KGdIr<sub>2</sub>Se<sub>6</sub> in P4/mmm was studied in PET-OMat-S (machine-learned potential), where its conventional cell volume (Z = 1) equals 238.3 Å³.
cristobalite-type boron phosphate was studied in MS2, where its conventional cell volume (Z = 2) equals 125.2 Å³.
CeRu2Si2 in I4/mmm was studied in rVV10, where its conventional cell volume (Z = 2) equals 174.7 Å³.
Hf<sub>2</sub>GeS<sub>4</sub>Se<sub>2</sub> in Cm was studied in DFT-LDA, where its conventional cell volume equals 391.5 Å³, its number of atoms in the cell equals 18 and its volume per atom equals 21.75 Å³.
ScSI in Pmmn was studied in HSE06+D3 (remark: it relaxed far from the starting structure), where its conventional cell volume equals 166.8 Å³ and its number of formula units Z equals 2.
Within r2SCAN meta-GGA, RbFeO<sub>6</sub>I in P312 (remark: doubtful: two programs disagree under PBEsol) is found to have a conventional cell volume (9 atoms) of 139.2 Å³ and a volume per atom of 15.47 Å³.
TiZrS<sub>3</sub>Se in Cm was studied in r2SCAN+D3(BJ)-ATM, where its conventional cell volume (12 atoms) equals 262.2 Å³ and its volume per atom equals 21.85 Å³.
Within r2SCAN0, EuCdGeSe<sub>4</sub> in Ama2 is found to have a conventional cell volume (Z = 4) of 777.6 Å³.
Within MACE-MPA-0+D3(BJ) (machine-learned potential), MgHg<sub>3</sub>ZnTe<sub>5</sub> in R3m is found to have a conventional cell volume (hexagonal axes) of 1004 Å³ and a number of formula units Z of 3.
Within r2SCAN meta-GGA, La<sub>3</sub>Ru<sub>2</sub>P<sub>2</sub>O<sub>4</sub> in I4/mmm is found to have a conventional cell volume of 389.2 Å³ and a number of atoms in the cell of 22.
Within HISS, BaSr3Mg2Sb2As2 in Cm is found to have a conventional cell volume of 650.2 Å³ and a number of formula units Z of 2.
Within r2SCAN meta-GGA, Ti3TaO8 in P-4m2 is found to have a conventional cell volume of 142.6 Å³ and a number of atoms in the cell of 12.
Within DFT (PBE), hexagonal WC in P-6m2 is found to have a conventional cell volume of 21.06 Å³ and a number of atoms in the cell of 2.
Within SevenNet-l3i5 (machine-learned potential), zinc-blende beryllium sulphide in F-43m is found to have a conventional cell volume of 115.9 Å³ and a number of formula units Z of 4.
Within GFN1-xTB (tight binding), In<sub>5</sub>PAs<sub>4</sub> in I-4m2 is found to have a conventional cell volume of 555.4 Å³, a number of formula units Z of 2 and a volume per atom of 27.77 Å³.
Ta<sub>11</sub>Cr in Cmmm was studied in MACE-MPA-0 (machine-learned potential), where its conventional cell volume equals 423.2 Å³ and its number of formula units Z equals 2.
HfZr2N3 in P-3m1 was studied in DFT (PBE), where its conventional cell volume equals 143.8 Å³ and its number of atoms in the cell equals 12.
Within HSE06 hybrid DFT, Co<sub>2</sub>In<sub>2</sub>Cr<sub>7</sub>S<sub>16</sub> in R3m is found to have a conventional cell volume (hexagonal axes) of 1543 Å³, a number of formula units Z of 3 and a volume per atom of 19.05 Å³.
LiFeF<sub>4</sub> in Cmmm was studied in PET-OMat-S (machine-learned potential) (remark: not the ground state), where its conventional cell volume equals 136.9 Å³ and its number of formula units Z equals 2.
Within HSEsol, Mg<sub>3</sub>CdSe<sub>4</sub> in I-42m is found to have a conventional cell volume of 421.6 Å³ and a number of formula units Z of 2.
Within PBE+D3(BJ), Sb4SSe2Te3 in Cm is found to have a conventional cell volume of 566.0 Å³ and a number of formula units Z of 2.
mercury(II) tungstate in I4<sub>1</sub>/a was studied in Hartree-Fock, where its conventional cell volume equals 330.8 Å³, its number of formula units Z equals 4 and its volume per atom equals 13.78 Å³.
Mg<sub>6</sub>V<sub>4</sub>O<sub>13</sub>(AsO<sub>4</sub>)<sub>2</sub> in C2/m was studied in r2SCAN meta-GGA, where its conventional cell volume (66 atoms) equals 790.7 Å³.
RbCsMgBr2Cl2 in I4mm was studied in r2SCAN meta-GGA, where its conventional cell volume equals 453.1 Å³ and its number of atoms in the cell equals 14.